First-principles data

crystal, space group, functional, result
cubic Sr₄As₂Te, Fd3̄m, r2SCAN+rVV10, Sr-projected mean phonon frequency 109 cm-1; As-projected mean phonon frequency 130 cm-1; Te-projected mean phonon frequency 77 cm-1
CsCrP2O7, P21/c, r2SCAN+U, Cs-projected mean phonon frequency 73 cm-1; Cr-projected mean phonon frequency 312 cm-1; P-projected mean phonon frequency 646 cm-1; O-projected mean phonon frequency 523 cm-1
monoclinic NaBr·2H₂O, P2₁/c, r2SCAN+rVV10, Na-projected mean phonon frequency 180 cm-1; O-projected mean phonon frequency 356 cm-1; H-projected mean phonon frequency 1637 cm-1; Br-projected mean phonon frequency 80 cm-1
trigonal SrBa₂S₃, P3̄m1, r2SCAN+rVV10, Ba-projected mean phonon frequency 92 cm-1; Sr-projected mean phonon frequency 114 cm-1; S-projected mean phonon frequency 185 cm-1
trigonal InSiO₃, P3̄1m, r2SCAN, In-projected mean phonon frequency 159 cm-1; Si-projected mean phonon frequency 515 cm-1; O-projected mean phonon frequency 546 cm-1
tetragonal MoLa₂O₆, I4₁/acd, r2SCAN, La-projected mean phonon frequency 140 cm-1; Mo-projected mean phonon frequency 277 cm-1; O-projected mean phonon frequency 406 cm-1
trigonal BiGeSbO₆, P3̄1c, r2SCAN, Bi-projected mean phonon frequency 92 cm-1; Ge-projected mean phonon frequency 277 cm-1; Sb-projected mean phonon frequency 241 cm-1; O-projected mean phonon frequency 457 cm-1
triclinic RhCoCa₃O₆, P1̄, r2SCAN+U, Ca-projected mean phonon frequency 212 cm-1; Co-projected mean phonon frequency 167 cm-1; Rh-projected mean phonon frequency 267 cm-1; O-projected mean phonon frequency 391 cm-1